Computed values

When scandium copper oxide (Sc₃CuO) in Cmcm (under uniaxial strain of +1% in the [100] direction) is calculated with r²SCAN, the longest distance from Sc to its first shell of neighbours is 2.272 Å and the mean transverse strain is -0.280 %.